Calculated properties

Crystal	Space group	Case	Method	Remark	Result
MoMnOsZn	F-43m	-	MACE-MPA-0 (machine-learned potential)	-	shear modulus (Hill average) 68.68 GPa; Young's modulus (Hill average) 185.9 GPa; elastic constant C11 255.4 GPa; elastic constant C12 189.2 GPa; elastic constant C44 111.4 GPa; Poisson's ratio (Hill average) 0.353
La3ScO	Pm-3m	-	PET-OMAD-S (machine-learned potential)	-	shear modulus (Hill average) 16.22 GPa; Young's modulus (Hill average) 44.24 GPa; elastic constant C11 83.01 GPa; elastic constant C12 39.64 GPa; elastic constant C44 13.34 GPa; Poisson's ratio (Hill average) 0.364
BiHf5N4	C2/m	-	PET-OMat-S (machine-learned potential)	-	shear modulus (Hill average) 49.98 GPa; Young's modulus (Hill average) 136.3 GPa; Poisson's ratio (Hill average) 0.364; longitudinal speed of sound in a polycrystal 4.426 km/s; transverse speed of sound in a polycrystal 2.048 km/s; elastic Debye temperature 271.8 K
Ta4Ru	I4/m	-	PET-OMat-S (machine-learned potential)	-	shear modulus (Hill average) 69.32 GPa; Young's modulus (Hill average) 187.8 GPa; elastic constant C11 299.5 GPa; elastic constant C12 169.7 GPa; elastic constant C13 173.3 GPa; elastic constant C33 310.3 GPa
SrGe2O5	P-1	-	MACE-MPA-0 (machine-learned potential)	-	shear modulus (Hill average) 40.03 GPa; Young's modulus (Hill average) 107.9 GPa; highest zone-centre vibration of the computed cell 774.3 cm⁻¹; Poisson's ratio (Hill average) 0.348; longitudinal speed of sound in a polycrystal 5.747 km/s; transverse speed of sound in a polycrystal 2.777 km/s
Mg3HgN2O	P4/mmm	-	r2SCAN	-	shear modulus (Hill average) 67.31 GPa; Young's modulus (Hill average) 171.5 GPa; elastic constant C11 244.7 GPa; elastic constant C12 37.69 GPa; elastic constant C13 64.89 GPa; elastic constant C33 332.6 GPa
Zr4AuIn3	P4/mmm	-	SevenNet-0 (machine-learned potential)	-	shear modulus (Hill average) 20.64 GPa; Young's modulus (Hill average) 58.06 GPa; elastic constant C11 112.8 GPa; elastic constant C12 94.26 GPa; elastic constant C13 96.99 GPa; elastic constant C33 133.1 GPa
TiNi2Al9	P-1	-	MEAM (force field)	-	shear modulus (Hill average) 43.19 GPa; Young's modulus (Hill average) 114.9 GPa; highest zone-centre vibration of the computed cell 411.0 cm⁻¹; Poisson's ratio (Hill average) 0.330; longitudinal speed of sound in a polycrystal 6.707 km/s; transverse speed of sound in a polycrystal 3.380 km/s
NaAlS2	P-3m1	-	PBEsol	-	shear modulus (Hill average) 39.56 GPa; Young's modulus (Hill average) 98.24 GPa; elastic constant C11 140.8 GPa; elastic constant C12 43.68 GPa; elastic constant C13 22.39 GPa
CsIBr	Cm	-	PBEsol	-	shear modulus (Hill average) 2.07 GPa; Young's modulus (Hill average) 5.72 GPa; highest zone-centre vibration of the computed cell 183.6 cm⁻¹; energy of mixing from CsBr2 and CsI2 in the C2/m structure -0.733 meV/atom; Poisson's ratio (Hill average) 0.382; longitudinal speed of sound in a polycrystal 1.699 km/s
C7Si5	Pm	-	PET-MAD-S 1.6 (machine-learned potential)	-	shear modulus (Hill average) 190.5 GPa; Young's modulus (Hill average) 443.9 GPa; Poisson's ratio (Hill average) 0.165; longitudinal speed of sound in a polycrystal 11.95 km/s; transverse speed of sound in a polycrystal 7.564 km/s; elastic Debye temperature 1177 K
In2Ga3As4P	I-4m2	-	PET-MAD-S 1.6 (machine-learned potential)	-	shear modulus (Hill average) 35.16 GPa; Young's modulus (Hill average) 88.52 GPa; elastic constant C11 113.8 GPa; elastic constant C12 23.09 GPa; elastic constant C13 45.24 GPa; elastic constant C33 95.47 GPa
AlTaNi2	P4/mmm	-	SevenNet-l3i5 (machine-learned potential)	-	shear modulus (Hill average) 43.87 GPa; Young's modulus (Hill average) 121.7 GPa; elastic constant C11 229.1 GPa; elastic constant C12 171.5 GPa; elastic constant C13 160.9 GPa; elastic constant C33 191.0 GPa
Al4GaPAs4	R3m	-	GFN1-xTB (tight binding)	-	shear modulus (Hill average) 30.01 GPa; Young's modulus (Hill average) 78.16 GPa; elastic constant C11 113.4 GPa; elastic constant C12 45.71 GPa; elastic constant C13 38.43 GPa; elastic constant C33 120.5 GPa
ZrTiCo2	P42/mmc	-	PET-OMat-S (machine-learned potential)	-	shear modulus (Hill average) 45.60 GPa; Young's modulus (Hill average) 122.4 GPa; highest zone-centre vibration of the computed cell 266.4 cm⁻¹; energy relative to the Fm-3m order 1.796 meV/atom; Poisson's ratio (Hill average) 0.342; longitudinal speed of sound in a polycrystal 5.124 km/s
BaSnHf2O6	Pmm2	-	SevenNet-l3i5 (machine-learned potential)	-	shear modulus (Hill average) 43.55 GPa; Young's modulus (Hill average) 118.1 GPa; Poisson's ratio (Hill average) 0.356; longitudinal speed of sound in a polycrystal 4.937 km/s; transverse speed of sound in a polycrystal 2.334 km/s; elastic Debye temperature 319.0 K
YScN2	P4/mmm	3 + 3 superlattice	PET-OMat-S (machine-learned potential)	-	shear modulus (Hill average) 129.0 GPa; Young's modulus (Hill average) 307.9 GPa; Poisson's ratio (Hill average) 0.194; longitudinal speed of sound in a polycrystal 8.173 km/s; transverse speed of sound in a polycrystal 5.038 km/s; elastic Debye temperature 699.8 K
Pb5SSe2Te2	R3m	-	PBEsol	-	shear modulus (Hill average) 29.00 GPa; Young's modulus (Hill average) 73.11 GPa; elastic constant C11 88.09 GPa; elastic constant C12 25.77 GPa; elastic constant C13 39.62 GPa
MnSn4TeSe4	I4/m	-	MACE-MPA-0 (machine-learned potential)	-	shear modulus (Hill average) 10.91 GPa; Young's modulus (Hill average) 29.76 GPa; highest zone-centre vibration of the computed cell 137.6 cm⁻¹; energy of mixing from MnSn4Te5 and MnSn4Se5 in the I4 structure 6.448 meV/atom; Poisson's ratio (Hill average) 0.364
Cu2In2TeS3	C2	-	PET-OMAD-S (machine-learned potential)	-	shear modulus (Hill average) 22.25 GPa; Young's modulus (Hill average) 59.89 GPa; highest zone-centre vibration of the computed cell 298.1 cm⁻¹; energy of mixing from CuInS2 and CuInTe2 in the I-42d structure 20.82 meV/atom; Poisson's ratio (Hill average) 0.346; longitudinal speed of sound in a polycrystal 4.217 km/s
LaYSbO2	I4mm	-	MACE-MPA-0 (machine-learned potential)	-	shear modulus (Hill average) 22.42 GPa; Young's modulus (Hill average) 61.14 GPa; elastic constant C11 129.0 GPa; elastic constant C12 82.68 GPa; elastic constant C13 42.83 GPa; elastic constant C33 98.04 GPa
TaNbP2	Pc	-	PBEsol	-	shear modulus (Hill average) 123.1 GPa; Young's modulus (Hill average) 309.3 GPa; Poisson's ratio (Hill average) 0.257; longitudinal speed of sound in a polycrystal 6.465 km/s; transverse speed of sound in a polycrystal 3.700 km/s; elastic Debye temperature 490.8 K
Au4AgSn	C2/m	-	SevenNet-0 (machine-learned potential)	-	shear modulus (Hill average) 6.06 GPa; Young's modulus (Hill average) 17.79 GPa; Poisson's ratio (Hill average) 0.469; longitudinal speed of sound in a polycrystal 2.646 km/s; transverse speed of sound in a polycrystal 0.642 km/s; elastic Debye temperature 81.66 K
CrV2C	Cmcm	-	SevenNet-0 (machine-learned potential)	doubtful: it relaxed to a cell whose proportions differ from the given one's by over 8%	shear modulus (Hill average) 59.60 GPa; Young's modulus (Hill average) 164.8 GPa; highest zone-centre vibration of the computed cell 550.4 cm⁻¹; Poisson's ratio (Hill average) 0.383; longitudinal speed of sound in a polycrystal 6.892 km/s; transverse speed of sound in a polycrystal 3.007 km/s
SrLaAgSTe2	Cmcm	-	PET-OMAD-S (machine-learned potential)	-	shear modulus (Hill average) 23.85 GPa; Young's modulus (Hill average) 60.17 GPa; Poisson's ratio (Hill average) 0.262; longitudinal speed of sound in a polycrystal 3.482 km/s; transverse speed of sound in a polycrystal 1.978 km/s; elastic Debye temperature 215.0 K
Co5Pd	P-3m1	-	PET-OMat-S (machine-learned potential)	-	shear modulus (Hill average) 91.03 GPa; Young's modulus (Hill average) 233.2 GPa; elastic constant C11 333.9 GPa; elastic constant C12 122.5 GPa; elastic constant C13 86.72 GPa; elastic constant C33 340.1 GPa
CoNiCu2	P3m1	-	EAM (force field)	-	shear modulus (Hill average) 64.06 GPa; Young's modulus (Hill average) 167.0 GPa; elastic constant C11 241.2 GPa; elastic constant C12 116.8 GPa; elastic constant C13 73.62 GPa; elastic constant C33 264.9 GPa
CoPd3Ni4	I4/mmm	-	PET-OMat-S (machine-learned potential)	-	shear modulus (Hill average) 76.87 GPa; Young's modulus (Hill average) 202.0 GPa; elastic constant C11 248.8 GPa; elastic constant C12 145.9 GPa; elastic constant C13 150.8 GPa; elastic constant C33 236.5 GPa
Hf3ZrAs4O2	Amm2	-	MACE-MPA-0 (machine-learned potential)	-	shear modulus (Hill average) 13.11 GPa; Young's modulus (Hill average) 36.76 GPa; Poisson's ratio (Hill average) 0.403; longitudinal speed of sound in a polycrystal 3.778 km/s; transverse speed of sound in a polycrystal 1.526 km/s; elastic Debye temperature 168.9 K
Fe5BSi2	I4/mcm	-	PET-OMat-S (machine-learned potential)	-	shear modulus (Hill average) 94.68 GPa; Young's modulus (Hill average) 241.8 GPa; elastic constant C11 361.9 GPa; elastic constant C12 109.7 GPa; elastic constant C13 92.58 GPa; elastic constant C33 318.7 GPa
ScInNb2O8	P2	-	PET-OMAD-S (machine-learned potential)	-	shear modulus (Hill average) 61.85 GPa; Young's modulus (Hill average) 165.0 GPa; highest zone-centre vibration of the computed cell 786.5 cm⁻¹; energy of mixing from InNbO4 and ScNbO4 in the P2/c structure 4.212 meV/atom; Poisson's ratio (Hill average) 0.334; longitudinal speed of sound in a polycrystal 6.682 km/s
Nb3Mo2Co	Cmmm	-	MACE-MPA-0 (machine-learned potential)	-	shear modulus (Hill average) 68.14 GPa; Young's modulus (Hill average) 185.3 GPa; Poisson's ratio (Hill average) 0.360; longitudinal speed of sound in a polycrystal 5.860 km/s; transverse speed of sound in a polycrystal 2.743 km/s; elastic Debye temperature 363.5 K